Computed values

According to r²SCAN, LaMgZn$_4$ (space group P6/mmm) has a C$_{11}$ of 135 GPa, a C$_{12}$ of 48.0 GPa, a C$_{13}$ of 34.8 GPa, a C$_{33}$ of 108 GPa and a C$_{44}$ of 40.7 GPa.